DFT results

Formula & Symmetry & Theory & Result \\
\hline
Ti6PdSn & P3 & PBEsol & cell volume V 394.0 Å³; number of formula units Z 3; volume per atom 16.42 Å³ \\
Pb2CuO(PO4)(SO4) & P21/m & r2SCAN & cell volume V (28 atoms) 367.6 Å³ \\